Computed values

crystal & symmetry & case & measured & method & remark & result \\
\hline
Al4Co & No. 139 & Si at the Al position (12-fold site), 1 in every 36 substituted & - & DFT (r2SCAN) & - & lattice parameter a 2.751 Å; cell parameter along the c axis 18.67 Å; average distance from the dopant site to its 12 nearest neighbors 2.826 Å; volume change per atom -0.492 % \\
LaCu3S3 & R-3 & - & - & DFT (r2SCAN) & - & La RMS displacement per axis at 298 K 0.085 Å; Cu RMS displacement per axis at 298 K 0.125 Å; S RMS displacement per axis at 298 K 0.092 Å \\
Ni2Hf6S & No. 12 & - & - & DFT (r2SCAN) & - & volume 18.7 Å³ per atom \\
ZnCa2N2 & No. 139 & - & - & r2SCAN shifted to the HSE06 gap & - & computed absorption threshold measured from the band-gap energy 0.96 eV; direct-transition absorption onset at α = 10 × 10⁴ cm⁻¹ 2.93 eV; 589 nm absorption coefficient due to k-conserving transitions 0.032 per μm; ideal solar cell efficiency for a 0.5 μm thick absorber with direct absorption only 6.9 % \\
cubic Cu (111)/hexagonal AuSn (10-11), lattice match 2 & - & - & - & r2SCAN+rVV10 & - & W_sep 2.26 J/m^2; minimum distance across the interface d_min 2.49 Å; work function of Cu minus that of AuSn 0.415 eV \\
SnIn2ZnP4 & No. 121 & - & - & the study of doping limits (r2SCAN, against HSE06's band edges) & - & upper limit of the Fermi level under n-type doping, measured down from the CBM 0.19 eV; EF − EV at the p-type doping limit 0.38 eV; minimum of the electron and hole doping limits 0.19 eV \\
CuBiOSe & No. 129 & - & - & rVV10 & - & volume 18.2 Å³ per atom \\
Ga4SnSb2Se & I-42m & - & - & r2SCAN+rVV10 & - & Ga RMS displacement per axis at 0 K 0.046 Å; Sn RMS displacement per axis at 0 K 0.040 Å; Sb RMS displacement per axis at 0 K 0.039 Å; Se RMS displacement per axis at 0 K 0.043 Å \\
PtNiW & No. 59 & - & - & DFT (r2SCAN) & - & mass per unit volume 17.57 g/cc; E_coh 6.27 eV/atom; N(EF) 0.54 per eV per atom \\
bobjonesite (VO(SO4)·3H2O) & - & - & (VO)SO4(H2O)3 (phase not stated): density 2.21 g/cm³ & r2SCAN+U+rVV10 & - & hull distance 2 meV/atom; mass per unit volume 2.39 g/cc \\
Pt8CoMn2 & No. 12 & - & - & DFT (r2SCAN) & - & average Mn Bader charge 1.05 e; average Co Bader charge 0.75 e; average Pt Bader charge -0.36 e \\
SrMoO4 & P21/c & O vacancy, site 4e at 0.12 0.65 0.61, in the growth that favours it most & - & r2SCAN with HSE06 band edges & - & defect formation energy with EF halfway between the VBM and CBM -0.42 eV \\
cubic Laves phase Ir2Lu & - & - & - & PBEsol + SOC & - & superconducting gap Δ 0.21 meV; spread in the pairing gap Δ 48 %; London penetration depth λL 110 nm; superconducting coherence length 130 nm; electronic heat capacity coefficient renormalised by electron-phonon coupling 9.2 mJ/(K² mol of formula units); N(EF) for both spins 0.84 per eV per atom \\
MnMgSbO6 & No. 163 & - & - & r2SCAN+U & - & zz component of the Mg electric-field-gradient tensor in its principal axis system 0.21 ×10²¹ V/m²; asymmetry parameter of the electric field gradient at Mg 0.00; Mg quadrupolar coupling magnitude 1.02 MHz; highest NQR transition frequency for Mg 0.307 MHz; zz component of the Mn electric-field-gradient tensor in its principal axis system 1.20 ×10²¹ V/m²; asymmetry parameter of the electric field gradient at Mn 0.00 \\
C16H17N5O2 & No. 9 & - & - & r2SCAN+rVV10 & - & per-atom electron population of the occupied C(2p) states 2.7; normalized first moment of the occupied C 2p projected density of states about the VBM -4.48 eV; per-atom electron population of the occupied H(1s) states 0.6; normalized first moment of the occupied H 1s projected density of states about the VBM -4.93 eV; per-atom electron population of the occupied O(2p) states 4.6; normalized first moment of the occupied O 2p projected density of states about the VBM -3.00 eV \\
monoclinic 6H-perovskite Ir2CaBa3O9 & - & - & - & DFT (r2SCAN) & - & total magnetic moment per atom 0.00 μB/atom \\
nitrogen occupying the germanium site at the interface of GeO2 grown on (001)-oriented germanium & - & 1.55×10¹⁴ atoms/cm² & - & DFT (r2SCAN) & another sort of site lies lower; an idealized interface; this method failed its lab check & segregation energy relative to bulk germanium -0.86 eV; dopant-induced potential step at the GeO2/Ge interface (positive when GeO2 bands rise relative to Ge) -0.02 eV \\
C2H6O6Zn & P21/c & - & - & r2SCAN+rVV10 & - & elastic constant C44 16.8 GPa; elastic constant C55 15.5 GPa; elastic constant C66 17.1 GPa; elastic constant C15 -7.7 GPa; elastic constant C25 -2.8 GPa; elastic constant C35 -0.7 GPa \\
defect chalcopyrite Ga2HgSe4 & - & - & smallest direct gap 1.95 eV (thiogallate, 300 K, optical) & DFT (PBEsol) & - & computed Eg^dir 0.90 eV \\
Nb4Sr3O12 & No. 204 & - & - & DFT (r2SCAN) & - & R(450 nm) 7 %; R(550 nm) 2 %; R(633 nm) 1 %; R(650 nm) 5 % \\
Nb5TaC3S6 & No. 8 & - & - & rev-vdW-DF2 & doubtful: it includes the strain energy of another functional's geometry & enthalpy of formation -1.06 eV/atom \\
Sn2YMg & No. 139 & - & - & DFT (PBEsol) & - & enthalpy of formation -0.51 eV/atom \\
MgMn3F8 & Pm-3m & - & - & r2SCAN+U & - & enthalpy of formation -3.11 eV/atom \\
Ru5Zr4Mg & No. 123 & - & - & DFT (r2SCAN) & - & abs. cross section per particle volume (small sphere in water, 400–700 nm) 10 μm²/μm³; abs. cross section per particle volume (small sphere in water, 700–1350 nm) 5.6 μm²/μm³ \\
Nb2Ta2CaNa2O8 & No. 10 & - & - & DFT (r2SCAN) & - & enthalpy of formation -2.66 eV/atom \\
ZnPSeS2 & No. 12 & two-dimensional crystal, 1 layer thick & - & HISS+SOC & - & computed minimum direct band gap 3.813 eV \\
InBiCs2Cl6 & No. 14 & - & - & r2SCAN+rVV10 & - & average Cs Bader charge 0.89 e; average Bi Bader charge 1.70 e; average In Bader charge 0.84 e; average Cl Bader charge -0.72 e \\
ScCuAg2 & I-4m2 & - & - & DFT (r2SCAN) & - & unscreened Drude plasma energy 4.83 eV; unscreened plasma energy (minimum over polarisation directions) 3.65 eV; lowest plasmon excitation energy 10.11 eV; plasmonic FOM (−Re ε/Im ε) at 633 nm 0.27; αs (opaque sample) 41 %; daylight transmittance of a 10 nm film 42 % \\
Zn5K2P4 & No. 63 & - & - & r2SCAN shifted to the HSE06 gap & - & computed absorption threshold measured from the band-gap energy 0.65 eV; direct-transition absorption onset at α = 10 × 10⁴ cm⁻¹ 2.66 eV; 589 nm absorption coefficient due to k-conserving transitions 0.00 per μm; ideal solar cell efficiency for a 0.5 μm thick absorber with direct absorption only 11.3 % \\
Sr2Au6Sn & Fm-3m & - & - & DFT (r2SCAN) & - & shear modulus μ 11.7 GPa; Young's modulus 33.4 GPa; Poisson ratio (ν) 0.42; mass per unit volume 11.4 g/cc; modulus of hydrostatic compression 73.2 GPa; universal anisotropy 2.3 \\
Mn4CrMo & No. 216 & - & - & DFT (r2SCAN) & - & abs. cross section per particle volume (small sphere in water, 400–700 nm) 10 μm²/μm³; abs. cross section per particle volume (small sphere in water, 700–1350 nm) 3.6 μm²/μm³ \\
Sc3RhO & Cmcm & - & - & DFT (r2SCAN) & - & abs. cross section per particle volume (small sphere in water, 400–700 nm) 20 μm²/μm³; abs. cross section per particle volume (small sphere in water, 700–1350 nm) 6.2 μm²/μm³ \\